DFT results

| Compound | Symmetry | System | experimental value | Theory | Remark | Result |
|---|---|---|---|---|---|---|
| Au₂SeS | Cm | - | - | HSE06 | - | calculated band gap energy E_g of the free-standing monolayer 2.05 eV |
| Ti₂TaMo₂ | R3̄m | - | - | r2SCAN | - | shear modulus 65.4 GPa; elastic modulus 175 GPa; ν 0.34; density 9.48 g/cc; B 184 GPa |
| Ti₂PdPt | P4/mmm | - | - | r2SCAN | - | shear modulus 78.4 GPa; elastic modulus 206 GPa; ν 0.32; density 10.7 g/cc; B 187 GPa; universal anisotropy 0.93 |
| HfZrSbAs | P6̄m2 | neutral vacant Hf site, 32-atom cell | - | MN12-L | - | mean density of states in a window of roughly ±0.4 eV centred on E_F 0.424 states/eV per atom |
| HfMnB4 | Cmmm | - | - | r2SCAN | - | shear modulus 208 GPa; elastic modulus 483 GPa |
| AgPdF₄(201̄) surface | C2/m | - | - | r2SCAN | - | surface formation energy 0.45 J/m2 |
| CrSi₄P₄ | P1 | - | - | r2SCAN | - | ω_p 2.56 eV; RMS Fermi velocity 4.48 ×10⁵ m/s; electrical resistivity times electron MFP 36.4 ×10⁻¹⁶ Ω m²; ω_p,min 1.77 eV; max. plasma freq. 3.20 eV; ρ_0λ along the best axis 24.8 ×10⁻¹⁶ Ω m² |
| Ba2SeH2 | I4/mmm | -1% biaxial strain in the (100) plane | - | HSE06 | - | softest optical mode frequency at q = 0 (negative if unstable) 72.72 1/cm |
| melt-quenched amorphous Nb₂O₅-SiO₂-TiO₂ (molar ratio 28.2:43.6:28.2) | - | - | - | r2SCAN with HSE06's shift | a learned potential made the glass | calculated Tauc gap energy E_T 4.295 eV; refractive index at 633 nm 1.954 |
| NiAs-type PtPb | - | - | a = 4.258, c = 5.467 Å (anti-NiAs type, 298 K) | HSE06 | - | cell parameter a 4.277 Å; c-axis lattice parameter 5.581 Å |
| SrAg₂Te₂ | P3̄m1 | - | - | r2SCAN+rVV10 | - | E_hull 21 meV atom⁻¹; atomisation energy per atom 3.50 eV/atom; density 6.43 g/cc; energy of formation including the spin-orbit interaction -0.836 eV/atom |
| CsK₂HgF₆ | P2₁/c | - | - | r2SCAN shifted to the HSE06 gap | - | calculated offset of the absorption onset above the band gap 0.00 eV; optical absorption edge at 10 μm⁻¹ (direct transitions only) 2.23 eV; direct optical absorption coefficient α at λ = 589 nm 0.00 per μm; photovoltaic efficiency limit of a 0.5 μm film from direct optical transitions 14.0 % |
| LiHoO₂ | P2₁/c | - | - | r2SCAN | without LO-TO splitting | top zone-centre optical mode 648 1/cm |
| HfCoNiSi₃ | R3m | at 6 GPa | - | r2SCAN | - | softest optical mode frequency at q = 0 (negative if unstable) 119.6 1/cm |
| LuTaSe4 | P2/c | -3% uniaxial strain along [010] | - | mBJ | - | calculated E_gap 1.05 eV |
| CaLaNiZn | Amm2 | - | - | r2SCAN | - | imaginary part of the interband dielectric function at 0.5 eV 103; imaginary part of the interband dielectric function at 0.75 eV 66; imaginary part of the interband dielectric function at 1 eV 42; imaginary part of the interband dielectric function at 1.25 eV 24; imaginary part of the interband dielectric function at 1.5 eV 24; imaginary part of the interband dielectric function at 2 eV 17 |
| SrMoF₆ | C2/m | -0.75% biaxial strain in the (100) plane | - | PBEsol | - | magnetic moment 0.25 μB per atom |
| BaGe4O9 | P321 | O 1s core level, reference: IrO2, in space group 136 | - | r2SCAN | - | binding energy E_B (E_VBM = 0) 528.66 eV; binding energy shift ΔE_B -1.34 eV; core-level shift excluding final-state screening -3.45 eV; core-hole screening contribution to the binding energy shift 2.11 eV |
| MnFe₄N₅ | I4̄m2 | - | - | r2SCAN | - | formation energy per atom -0.21 eV/atom |
| Sr₂RhIrO₈ | P1̄ | - | - | r2SCAN | may be too low, without LO-TO splitting | upper limit of the phonon spectrum 802 1/cm |
| Cu₂InAlSe₂S₂ | P1 | holes | - | r2SCAN + SOC | The undoped crystal's own electrons and holes change the coefficient by 10 μV/K or more up to 10¹⁸ per cm³ at 900 K, and the second set's often at heavier doping and lower temperature too. Those values hang on the gap, and on giving electrons and holes the same relaxation time. r2SCAN usually makes a gap too narrow. HSE06 gives these bands a gap of 1.71 eV | peak thermoelectric power factor per relaxation time at 300 K for a thermopower magnitude of 100 μV/K or more 15 ×10¹⁰ W/(m K² s) |
| NaBaTaReO₆ | F4̄3m | - | - | HSE06 | - | calculated smallest direct gap 1.49 eV; density 8.15 g/cc; formation energy with respect to competing phases 28 meV atom⁻¹ |
| Tb₂DyYN₄ | P2/m | - | - | r2SCAN | - | conduction-band effective mass along b 0.18 mₑ; effective electron mass m*_e (∥ [101̄]) 0.19 mₑ; effective electron mass m*_e (∥ [101]) 0.20 mₑ |
| YNiCu | Pmma | - | - | r2SCAN | - | average QTAIM charge of Y 1.70 e; average QTAIM charge of Ni -0.95 e; average QTAIM charge of Cu -0.75 e |